We ran GFN1-xTB (tight binding) on α-tin and found that its cell volume is 275.4 Å³ and its number of atoms in the cell is 8.
When La2NbAsO8 in I-4m2 is calculated with MS-PBEl, the unit cell volume (24 atoms) is 385.5 Å³.
When Ta2VC3 in P-3m1 is calculated with DFT-r2SCAN, the unit-cell volume is 62.94 Å³ and the number of atoms in the cell is 6.
We ran DFT-r2SCAN on cuprite (cuprous oxide) and found that its cell volume V is 76.56 Å³ and its number of formula units Z is 2.